DFT results

r2SCAN+rVV10 run on triclinic C4H4Br2N2 in P-1 finished: unit cell volume = 628.3 Å³, number of atoms in the cell = 48
hybrid DFT (HSE06) run on MgMn4O8 in P-1 finished: unit cell volume = 143.7 Å³, number of formula units Z = 1
MACE-MPA-0 (machine-learned potential) run on tetragonal Hf-Ta compound HfTa7 in P4/mmm finished: unit cell volume (Z = 1) = 150.0 Å³, volume per atom = 18.75 Å³
DFT (r2SCAN) run on tetragonal ReAlSi (rhenium aluminum silicide) in I4mm finished: unit cell volume (Z = 2) = 80.82 Å³
DFT (PBEsol) run on tetragonal Sr-Ni-Ga compound SrNi2Ga2 in P4/nmm finished: unit cell volume (Z = 2) = 172.2 Å³
PBE0 run on monoclinic HfCa16Si7O32 in Pm finished: unit cell volume (Z = 1) = 785.1 Å³
DFT (r2SCAN) run on tetragonal Rb2SrTa2O7 (rubidium strontium tantalum oxide) in I4/mmm finished: unit cell volume = 361.0 Å³, number of formula units Z = 2
DFT (r2SCAN) run on tetragonal ZrNbSi2Bi2 in P4mm finished: unit cell volume (6 atoms) = 123.3 Å³
DFT (r2SCAN) run on Pt3Se8 in R-3 finished: unit cell volume (hexagonal axes, 33 atoms) = 694.2 Å³
DFT (r2SCAN) run on monoclinic ordered Mg1.5Cd1.5Bi2 in Pm finished: unit cell volume = 284.1 Å³, number of atoms in the cell = 10, volume per atom = 28.41 Å³
DFT (PBEsol) run on rhombohedral Y3O2 (yttrium oxide) in R-3m finished: unit cell volume (hexagonal axes) = 259.6 Å³, number of formula units Z = 3
DFT (PBE) run on cubic FePbGeTaO6 in F-43m finished: unit cell volume (40 atoms) = 513.2 Å³, volume per atom = 12.83 Å³